With r2SCAN, we obtain for Mg$_{5}$Au$_{4}$Ge in C2/m, no. 12 a total magnetization of 0.00 μB per formula unit.

With PBE, we obtain for LiBePO$_{4}$ in I$\bar{4}$, no. 82 a total magnetization of 0.00 μB per formula unit.

With r2SCAN, we obtain for Y$_{3}$B$_{2}$ in P$\bar{6}$m2, no. 187 (remark: the magnetic order is undecided) a total magnetization of 0.71 μB per formula unit.

Calculations on diopside-type CaMgGe$_{2}$O$_{6}$ with r2SCAN yield a total magnetization of 0.00 μB per formula unit.

Calculations on Rh3CuZn4 in I4/mmm with r2SCAN yield a total magnetization of 0.00 μB per formula unit.

With PBEsol, we obtain for Mn$_{3}$Re$_{3}$Cd$_{2}$Ge$_{4}$ in Cmmm, no. 65 (remark: another spin order may be lower) a total magnetization of 7.47 μB per formula unit.

Calculations on LiMgPtSb in F$\bar{4}$3m, no. 216 with r2SCAN+rVV10 yield a total magnetization of 0.00 μB per formula unit.

Calculations on MnPd$_{5}$Ga in P4/mmm, no. 123 with r2SCAN yield a total magnetization of 0.00 μB per formula unit.

With r2SCAN+U, we obtain for Cu6CrO8Cl in Fm-3m (remark: the magnetic order is undecided) a total magnetization of 3.00 μB per formula unit.

Calculations on Y$_{2}$Cu$_{8}$InSn in P$\bar{4}$m2, no. 115 with r2SCAN yield a total magnetization of 0.00 μB per formula unit.

Calculations on Bi2(TeO3)3 in P21/c with HSE06 yield a total magnetization of 0.00 μB per formula unit.

Calculations on Ni$_{2}$RhAl in P4/mmm, no. 123 with r2SCAN (remark: another spin order may be lower) yield a total magnetization of 1.19 μB per formula unit.

Calculations on MgTaRu$_{2}$ in Fm$\bar{3}$m, no. 225 with r2SCAN+rVV10 yield a total magnetization of 0.00 μB per formula unit.

Calculations on Fe$_{8}$Li$_{3}$ZnGe$_{4}$ in I4/mmm, no. 139 with r2SCAN (remark: doubtful: it relaxed to a cell whose proportions differ from the given one's by over 8%; another spin order may be lower) yield a total magnetization of 21.50 μB per formula unit.

Calculations on ScSbN in Pmma, no. 51 with r2SCAN+rVV10 yield a total magnetization of 0.00 μB per formula unit.

Calculations on NaPaF$_{6}$ in P4$_{2}$/m, no. 84 with r2SCAN yield a total magnetization of 0.00 μB per formula unit.